Computed values

Crystal, Symmetry, Theory, Remark, Result
rhombohedral sodium metatantalate (NaTaO₃), R3m, r2SCAN+rVV10, -, magnetic moment 0.00 μB/formula unit
monoclinic AuCrO₂, C2/m, RPBE, -, total magnetic moment 0.00 μB/formula unit
cubic CdMnCr₄Se₈, F4̄3m, HSE06, -, total spin moment 17.00 μB/formula unit
monoclinic V₂Pd₃Au, Cm, r²SCAN, -, magnetic moment 0.00 μB/formula unit
cubic Ti₆Ga₂C, Fm3̄m, r²SCAN, -, net moment 2.99 μB per formula unit
monoclinic AgZn(SO₄)₂, C2/m, r²SCAN, -, total magnetic moment 0.00 μB per formula unit
hexagonal LaZnGe, P6̄m2, r²SCAN, -, total magnetic moment 0.00 μB per formula unit
triclinic CoRhAgCu, P1, LDA, another spin order may be lower, magnetic moment per formula unit 2.20 μB
cubic tantalum trialuminide (TaAl₃), Pm3̄m, r²SCAN, -, magnetic moment 0.00 μB per formula unit
monoclinic Lu(OH)Br₂, P2₁/m, r2SCAN+D4, -, total spin moment 0.00 μB per formula unit
Ba2InSbSe5, Cmc21, HSE06, -, magnetic moment 0.00 μB/formula unit
orthorhombic Sc₃GeS₂, Immm, r2SCAN+rVV10, -, total magnetic moment 0.00 μB per formula unit
hexagonal Fe₃Sn, P6₃/mmc, HSE06, -, total spin moment per formula unit 8.75 μB
rhombohedral MgGaTi(PO₄)₃, R3c, r2SCAN+U, -, net magnetic moment 0.00 μB/formula unit
tetragonal RhPt₂Zn, I4/mmm, HSEsol, another spin order may be lower, magnetic moment 1.47 μB per formula unit
rhombohedral La₂Ni₁₂Cu₅, R3̄m, r²SCAN, -, magnetic moment 3.39 μB per formula unit
monoclinic AuGaSe₂, Cc, r2SCAN+rVV10, -, net moment 0.00 μB per formula unit
monoclinic CuNiRu₂O₆, Pc, r2SCAN+U, -, magnetic moment per formula unit 0.00 μB
HgRe2O8, P-3, r2SCAN+rVV10, -, magnetic moment 0.00 μB per formula unit
BaTa3Zn5, P-3m1, r²SCAN, the magnetic order is undecided, total spin moment 0.06 μB/formula unit
PbTaSe2, P-6m2, HSE06, -, magnetic moment 0.19 μB per formula unit
NaLu5S8, C2/m, r²SCAN, -, net magnetic moment 0.00 μB per formula unit
3R-indium(II) selenide, -, r2SCAN+rVV10, -, total spin moment 0.00 μB per formula unit
rhombohedral PdPt₃Sc₄O₁₄, R3̄m, PBEsol, -, net moment 0.00 μB/formula unit